DFT results

Compound  Symmetry  Method  Result
Zn6InGa8  No. 148  r2SCAN  avg. Bader vol. (Zn) 16.2 Å^3; avg. Bader vol. (In) 23.9 Å^3; avg. Bader vol. (Ga) 17.9 Å^3
Ba4SrAl6  No. 187  r2SCAN  avg. Bader vol. (Ba) 30.9 Å^3; avg. Bader vol. (Sr) 24.8 Å^3; avg. Bader vol. (Al) 33.7 Å^3
Hf4Pd15Au  No. 123  r2SCAN  avg. Bader vol. (Hf) 12.3 Å^3; avg. Bader vol. (Pd) 16.5 Å^3; avg. Bader vol. (Au) 18.1 Å^3
CuCo4FeSe8  F-43m  r2SCAN  avg. Bader vol. (Cu) 15.1 Å^3; avg. Bader vol. (Co) 10.3 Å^3; avg. Bader vol. (Fe) 13.7 Å^3; avg. Bader vol. (Se) 22.6 Å^3
TlCaTaS4  No. 11  r²SCAN+rVV10  avg. Bader vol. (Tl) 31.2 Å^3; avg. Bader vol. (Ca) 14.0 Å^3; avg. Bader vol. (Ta) 13.9 Å^3; avg. Bader vol. (S) 32.2 Å^3
Ca4Ni2RuC5  C2/m  r2SCAN  avg. Bader vol. (Ca) 13.9 Å^3; avg. Bader vol. (Ni) 18.1 Å^3; avg. Bader vol. (Ru) 25.7 Å^3; avg. Bader vol. (C) 15.0 Å^3
elpasolite Cs2NaLuF6  -  r2SCAN  avg. Bader vol. (Cs) 32.2 Å^3; avg. Bader vol. (Na) 8.4 Å^3; avg. Bader vol. (Lu) 11.6 Å^3; avg. Bader vol. (F) 16.0 Å^3
CdIr2Se4  Fd-3m  r2SCAN  avg. Bader vol. (Cd) 23.2 Å^3; avg. Bader vol. (Ir) 18.0 Å^3; avg. Bader vol. (Se) 23.8 Å^3
WCo2Ni6  No. 12  r2SCAN  avg. Bader vol. (W) 13.2 Å^3; avg. Bader vol. (Co) 10.6 Å^3; avg. Bader vol. (Ni) 10.8 Å^3
Mg4HfNb3N8  No. 166  r2SCAN  avg. Bader vol. (Mg) 4.7 Å^3; avg. Bader vol. (Hf) 10.1 Å^3; avg. Bader vol. (Nb) 10.4 Å^3; avg. Bader vol. (N) 13.7 Å^3
Li7MnN4  No. 137  r2SCAN  avg. Bader vol. (Li) 3.0 Å^3; avg. Bader vol. (Mn) 8.5 Å^3; avg. Bader vol. (N) 19.3 Å^3
Ge3Te4  No. 12  r²SCAN+rVV10  avg. Bader vol. (Ge) 18.6 Å^3; avg. Bader vol. (Te) 34.4 Å^3
Ca2Pd3Ga4  No. 64  r2SCAN  avg. Bader vol. (Ca) 13.6 Å^3; avg. Bader vol. (Pd) 21.8 Å^3; avg. Bader vol. (Ga) 18.1 Å^3
ScPt5Ge  No. 123  r2SCAN  avg. Bader vol. (Sc) 9.1 Å^3; avg. Bader vol. (Pt) 18.5 Å^3; avg. Bader vol. (Ge) 11.1 Å^3
Nd2Cu(SO4)2(TeO3)2  No. 2  r²SCAN+U  avg. Bader vol. (Nd) 16.3 Å^3; avg. Bader vol. (Cu) 9.0 Å^3; avg. Bader vol. (Te) 18.5 Å^3; avg. Bader vol. (S) 3.6 Å^3; avg. Bader vol. (O) 15.1 Å^3
LaSc5Zn6  Immm  r2SCAN  avg. Bader vol. (La) 23.5 Å^3; avg. Bader vol. (Sc) 12.8 Å^3; avg. Bader vol. (Zn) 25.0 Å^3
KGaUBr6  P-31c  r²SCAN+U  avg. Bader vol. (K) 23.5 Å^3; avg. Bader vol. (Ga) 24.4 Å^3; avg. Bader vol. (U) 20.4 Å^3; avg. Bader vol. (Br) 43.9 Å^3
Y6IrIn2  No. 38  r2SCAN  avg. Bader vol. (Y) 20.4 Å^3; avg. Bader vol. (Ir) 41.3 Å^3; avg. Bader vol. (In) 44.4 Å^3
C11H9CdN7O4  P-1  r²SCAN+rVV10  avg. Bader vol. (Cd) 14.8 Å^3; avg. Bader vol. (C) 10.1 Å^3; avg. Bader vol. (O) 14.9 Å^3; avg. Bader vol. (N) 11.9 Å^3; avg. Bader vol. (H) 6.0 Å^3
HfTi5Al3  No. 193  r2SCAN  avg. Bader vol. (Hf) 17.8 Å^3; avg. Bader vol. (Ti) 13.9 Å^3; avg. Bader vol. (Al) 22.3 Å^3
CaPdSb2  No. 63  r²SCAN+rVV10  avg. Bader vol. (Ca) 15.5 Å^3; avg. Bader vol. (Pd) 23.1 Å^3; avg. Bader vol. (Sb) 30.9 Å^3
Pa2PuS6  No. 12  r²SCAN+rVV10  avg. Bader vol. (Pa) 19.8 Å^3; avg. Bader vol. (Pu) 20.9 Å^3; avg. Bader vol. (S) 31.6 Å^3
K5RhO4  Pmmn  r2SCAN  avg. Bader vol. (K) 18.3 Å^3; avg. Bader vol. (Rh) 17.0 Å^3; avg. Bader vol. (O) 17.5 Å^3
RbK3I4  No. 13  r²SCAN+rVV10  avg. Bader vol. (Rb) 29.9 Å^3; avg. Bader vol. (K) 23.2 Å^3; avg. Bader vol. (I) 63.6 Å^3
Na3PaGe2Se6  No. 12  r²SCAN+rVV10  avg. Bader vol. (Na) 9.6 Å^3; avg. Bader vol. (Pa) 20.1 Å^3; avg. Bader vol. (Ge) 18.1 Å^3; avg. Bader vol. (Se) 34.7 Å^3
Ra2SiPo2S2  P21/m  r²SCAN+rVV10  avg. Bader vol. (Ra) 31.7 Å^3; avg. Bader vol. (Si) 12.0 Å^3; avg. Bader vol. (Po) 51.0 Å^3; avg. Bader vol. (S) 31.9 Å^3
PrNi5Sn  No. 194  r2SCAN  avg. Bader vol. (Pr) 17.9 Å^3; avg. Bader vol. (Ni) 13.0 Å^3; avg. Bader vol. (Sn) 19.1 Å^3
C12H30Cl3CoN6  No. 148  r²SCAN+rVV10  avg. Bader vol. (N) 9.4 Å^3; avg. Bader vol. (H) 5.4 Å^3; avg. Bader vol. (Co) 8.0 Å^3; avg. Bader vol. (C) 7.7 Å^3; avg. Bader vol. (Cl) 37.6 Å^3
Ti2GeSi3  No. 20  r2SCAN  avg. Bader vol. (Ti) 9.9 Å^3; avg. Bader vol. (Ge) 17.0 Å^3; avg. Bader vol. (Si) 16.6 Å^3
ScIn2F5  No. 15  r2SCAN  avg. Bader vol. (Sc) 8.2 Å^3; avg. Bader vol. (In) 29.0 Å^3; avg. Bader vol. (F) 15.9 Å^3
Eu2GeS4  No. 4  r2SCAN  avg. Bader vol. (Eu) 20.4 Å^3; avg. Bader vol. (Ge) 12.2 Å^3; avg. Bader vol. (S) 29.8 Å^3
C16H26Cl2CoN2O2  No. 2  r²SCAN+rVV10  avg. Bader vol. (N) 12.6 Å^3; avg. Bader vol. (H) 5.8 Å^3; avg. Bader vol. (Co) 9.9 Å^3; avg. Bader vol. (C) 10.3 Å^3; avg. Bader vol. (O) 12.9 Å^3; avg. Bader vol. (Cl) 30.2 Å^3